Calculations on CdMg2ZnTe4 (space group Pmm2, No. 25) with HSE06 yield a volumetric mass density of 4.659 g/cm^3, an avg. NN distance r_NN of 2.736 angstrom, a length of lattice vector a of 4.519 angstrom, a length of lattice vector b of 9.066 angstrom, a unit-cell parameter c of 6.410 angstrom and an average of the 4 shortest interatomic distances from the Cd site of 2.837 angstrom.

Calculations on 78.8SiO2·10.3B2O3·6.1Al2O3·4.8Li2O glass with r²SCAN+rVV10 (remark: a learned potential made the glass) yield a gravimetric density of 2.241 g/cm^3, an elastic modulus (E) of 62.401 GPa, a mean cationic coordination number ⟨CN⟩ of 3.817, a mean bond length ⟨d⟩ of 1.636 angstrom and a per-atom formation energy of -2.890 eV atom⁻¹.

Calculations on ordered Zr0.5Ti0.5Mn2 (space group C2/m, No. 12) with r2SCAN yield a volumetric mass density of 6.43 g/cm^3, a cohesive energy of 4.02 eV atom⁻¹ and a D(E_F) of 0.52 per eV per atom.

Calculations on SrBiCuS3 (space group Cmcm, No. 63) with r2SCAN (remark: elastically unstable) yield a volumetric mass density of 5.56 g/cm^3.

With r²SCAN+rVV10, we obtain for Si0.79Mg0.21O0.488N0.868 glass (remark: a learned potential made the glass) a gravimetric density of 2.939 g/cm^3, an elastic modulus (E) of 189 GPa, a mean cationic coordination number ⟨CN⟩ of 4.23, a mean bond length ⟨d⟩ of 1.819 angstrom and a per-atom formation energy of -1.73 eV atom⁻¹.

With r²SCAN+D4, we obtain for Y2Te3 (space group R-3m, No. 166) a volumetric mass density of 5.32 g/cm^3.

With r²SCAN+rVV10, we obtain for Ge23Te19Se58 glass (remark: a learned potential made the glass) a gravimetric density of 4.518 g/cm^3, an elastic modulus (E) of 15.850 GPa, a mean coordination number of 2.473, a mean bond length ⟨d⟩ of 2.446 angstrom and a per-atom formation energy of -0.113 eV atom⁻¹.

Calculations on PbSn3S4 (space group Cmmm) with r2SCAN yield a volumetric mass density of 5.739 g/cm^3, an avg. NN distance r_NN of 2.907 angstrom, a length of lattice vector a of 8.272 angstrom, a length of lattice vector b of 11.69 angstrom, a unit-cell parameter c of 4.137 angstrom and an average distance from S to its 6 nearest neighbors of 2.925 angstrom.